1T-HfS2, S-site P by r2SCAN+rVV10 with HSE06 band edges → unpaired electron number in the q = +3 state 0.00, unpaired electron number in the q = +1 state 0.00, unpaired electron number in the q = 0 state 1, unpaired electron number in the q = -1 state 0.00
Al4O7Sr (C2/c, #15), Al-site Si, site 8f at 0.17 0.09 0.79 by r2SCAN with HSE06 band edges (remark: further charges may be stable) → unpaired electron number in the q = +1 state 0.00, unpaired electron number in the q = 0 state 1
cubic perovskite BaO3Zr, Zr-site vanadium by r2SCAN with HSE06 band edges → unpaired electron number in the q = +1 state 0.00, unpaired electron number in the q = 0 state 1, unpaired electron number in the q = -1 state 2, unpaired electron number in the q = -2 state 3
BaO2 (C2/c), N on O's site by r2SCAN with HSE06 band edges → unpaired electron number in the q = +1 state 0.00, unpaired electron number in the q = 0 state 1, unpaired electron number in the q = -1 state 0.00
Li7O6Ta (R3, #146), Li-site Ni, site 9b at 0.02 0.73 0.56 by r2SCAN with HSE06 band edges → unpaired electron number in the q = +3 state 2, unpaired electron number in the q = +2 state 1, unpaired electron number in the q = +1 state 2, unpaired electron number in the q = 0 state 1, unpaired electron number in the q = -1 state 0.00
Ba2HfO4 (I4/mmm, #139), Hf-site Mn by r2SCAN with HSE06 band edges (remark: further charges may be stable) → unpaired electron number in the q = 0 state 3, unpaired electron number in the q = -1 state 4, unpaired electron number in the q = -2 state 5
Se8Sn2Zr3 (C2/m, #12), Sn-site Sb by r2SCAN+rVV10 with HSE06 band edges → unpaired electron number in the q = +1 state 0.00, unpaired electron number in the q = 0 state 1
C18H12Lu2O14 (P-1, #2), C vacancy defect, site 2i at 0.13 0.45 0.08 by r2SCAN+rVV10 with HSE06 band edges (remark: further charges may be stable) → unpaired electron number in the q = +1 state 1, unpaired electron number in the q = 0 state 0.00, unpaired electron number in the q = -1 state 1
Be2N3P (Cmc21, #36), Li interstitial defect by r2SCAN with HSE06 band edges (remark: further charges may be stable) → unpaired electron number in the q = +1 state 0.00, unpaired electron number in the q = 0 state 1
Al2CaO6Si (Cc, #9), Al-on-Ca antisite defect by r2SCAN with HSE06 band edges → unpaired electron number in the q = +1 state 0.00, unpaired electron number in the q = 0 state 1, unpaired electron number in the q = -1 state 0.00
Mg5SSe4 (Immm, #71), Se-site N, site 4j at 0.5 0 0.3 by r2SCAN with HSE06 band edges (remark: further charges may be stable) → unpaired electron number in the q = 0 state 1, unpaired electron number in the q = -1 state 0.00
wurtzite AsGa, Ga-site vanadium by r2SCAN with HSE06 band edges → unpaired electron number in the q = 0 state 2, unpaired electron number in the q = -1 state 3
Al2La4O9 (P21/c, #14), La vacancy defect, site 4e at 0.17 0.63 0.57 by r2SCAN with HSE06 band edges (remark: further charges may be stable) → unpaired electron number in the q = +2 state 1, unpaired electron number in the q = +1 state 0.00, unpaired electron number in the q = 0 state 1, unpaired electron number in the q = -3 state 0.00
O9Sr3W2 (C2/c, #15), interstitial O by r2SCAN with HSE06 band edges → unpaired electron number in the q = +4 state 0.00, unpaired electron number in the q = +3 state 1, unpaired electron number in the q = +2 state 0.00, unpaired electron number in the q = 0 state 0.00, unpaired electron number in the q = -2 state 0.00
CuInS5Zn3 (P1, #1), Zn-on-Cu antisite defect, site 1a at 0.5 0.87 0.4 by r2SCAN with HSE06 band edges (remark: further charges may be stable) → unpaired electron number in the q = +1 state 0.00, unpaired electron number in the q = 0 state 1
Li4Ca2MgSi2N6 (C2/m), Mg on Li's site by r2SCAN with HSE06 band edges (remark: further charges may be stable) → unpaired electron number in the q = +1 state 0.00, unpaired electron number in the q = 0 state 1